{"formula": "rhombohedral HfTa6Fe8Sb7 (hafnium tantalum iron antimonide)", "sg": "R3", "xc": "r2SCAN", "calculated band gap [eV]": 0.34}
{"formula": "LaRuGe3", "sg": "I4mm", "case": "(100) surface, 4.4 Å film", "xc": "SG4", "calculated band gap [eV]": 0.00}
{"formula": "triclinic In2SnS5 (indium tin sulfide)", "sg": "P1", "case": "at the lattice parameters of In2SnSe5", "xc": "mBJ", "calculated band gap [eV]": 2.36}
{"formula": "monoclinic HgCP2", "sg": "P21/c", "xc": "rVV10", "calculated band gap [eV]": 0.62}